Simulation summary

Calculations on Co2HfSi2 (space group I4/mmm) (-1.5% biaxial strain in the (100) plane) with r2SCAN+SOC yield a D(E) averaged from about 0.2 eV below to about 0.2 eV above EF of 0.443 states/eV per atom, an energy relative to the unstrained structure of 7.337 meV/atom and a mean in-plane normal stress in the tension-positive convention of -6.077 GPa. Calculations on tetragonal AgCuHgGeS4 (space group #82) with r2SCAN+rVV10 yield a volume per atom of 21.1 A^3/atom. With r2SCAN with HSE06 band edges, we obtain for Al on Mg's site in CaMgP2O7 (space group P-1) (remark: further charges may be stable) an unpaired electron count at charge +1 of 0.00 and an unpaired electron count at charge 0 of 1. Calculations on tetragonal CrCo8 (space group #139) ([100] axis strained uniaxially by +2.4%) with MEAM (force field) yield a volume per atom of 11.2 A^3/atom. Calculations on tetragonal Ti2PtAl (space group #123) with DFT (r2SCAN) (remark: metallic, and in good metals electrons carry most of the heat) yield a B/G of 2.71, a longitudinal speed of sound of 5.31 km s⁻¹, a shear wave velocity of 2.64 km s⁻¹, a vm of 2.96 km s⁻¹, a Debye temp. of 353 K and a minimum phonon thermal conductivity of 0.94 W m-1 K-1. With hybrid DFT (HSE06), we obtain for MgHg4STe4 (space group I-4m2) (at 4.5 GPa) a volume per atom of 30.3 A^3/atom. Calculations on monoclinic C4H3N2O3PZn (space group #14) with r2SCAN+rVV10 yield a shear modulus G of 14.3 GPa, an elastic modulus (E) of 37.0 GPa, a Poisson's ratio σ of 0.30, a calculated density of 2.53 g/cm3, a bulk modulus −V(∂P/∂V) of 19.4 GPa and a universal anisotropy index A^U of 3.7. With DFT (r2SCAN), we obtain for tetragonal Ti4Sb2N (space group #139) a per-atom electron population of the occupied N(2p) states of 4.2 and an occupied N 2p band centre relative to EF of -5.56 eV. With DFT (r2SCAN), we obtain for orthorhombic calcium hydrogen difluoride (space group #70) an E above hull of 0.0 meV/atom and a calculated density of 2.66 g/cm3. When Ca(HF2)2 (phase not stated) is measured, the density is 2.613 g/cm³. Calculations on Sr2RhO4 (space group I4/mmm) with DFT (r2SCAN) (remark: has imaginary modes; may be too low, without LO-TO splitting) yield a largest phonon frequency in the Brillouin zone of 744 cm-1. With r2SCAN+rVV10, we obtain for Sr2MnAlTe5 (space group Cmc21) a local magnetic moment on Mn of 4.18 Bohr magnetons. With HSEsol+SOC, we obtain for a neutral Sc-on-Zn antisite defect (ScZn) in cubic ScPdZn4 (space group #216) (supercell size: 24 atoms) a D(E) averaged from about 0.4 eV below to about 0.4 eV above EF of 0.458 states/eV per atom. Calculations on tetragonal Ni5AlP (space group #123) with DFT (r2SCAN) yield a plasma energy ħω_p of 3.00 eV, a root-mean-square Fermi velocity of 5.14 ×10⁵ m/s, a ρλ of 29.6 ×10⁻¹⁶ Ω m², an ωp,min of 2.81 eV, a maximum plasma frequency of 3.35 eV and a resistivity × MFP along the best axis of 23.2 ×10⁻¹⁶ Ω m². Calculations on monoclinic Y6Sn2AsTe3 (space group #12) with r2SCAN+rVV10 yield a volume per atom of 28.8 A^3/atom. With r2SCAN+rVV10, against HSE06's band edges, we obtain for interstitial Na (Na_i) in monoclinic PbS3 (space group #11) a donor level below the CBM of 0.35 eV and a depth of the defect's deepest level from the nearer band edge of 0.25 eV. Calculations on Tl2AgU2Se6 (space group C2/m) with r2SCAN+rVV10 yield a per-atom electron population of the occupied U(5f) states of 2.8, an occupied U 5f band centre relative to EF of -1.18 eV, a per-atom electron population of the occupied Se(4p) states of 4.4 and an occupied Se 4p band centre relative to EF of -2.64 eV.